compound	symmetry	functional	result
PbMgSnS3	Imm2	revTPSS	unit cell volume (12 atoms) 275.9 Å³; volume per atom 22.99 Å³
hexagonal Ga1 In1 Ti6	P-6m2	MACE-MPA-0 (machine-learned potential)	unit cell volume 138.2 Å³; number of atoms in the cell 8; volume per atom 17.27 Å³
rhombohedral Cu1 F6 Rb1	R-3	MS1	unit cell volume (hexagonal axes) 371.7 Å³; number of formula units Z 3; volume per atom 15.49 Å³
orthorhombic La1 Sr1	Cmmm	GGA-PBEsol	unit cell volume (4 atoms) 165.9 Å³; volume per atom 41.47 Å³